Computed values

r2SCAN with HSE06 band edges gives C(O) in GeO5Pb3 (P21, #4) (site 2a at 0.2 0.54 0.4) an ε(2+/4+) − Ev of 0.55 eV, an Ec − ε(2+/4+) of 2.75 eV, an ε(2−/−) − Ev of 2.12 eV and an Ec − ε(2−/−) of 1.19 eV.